Simulation summary

According to r2SCAN+rVV10, CaPt2As [P63/mmc] has a net moment m per formula unit of 0.00 Bohr magnetons.

According to HSE06+D3, CeAl2 [Fd-3m] (remark: in its own antiferromagnetic order) has a total spin moment per formula unit of 0.00 μB.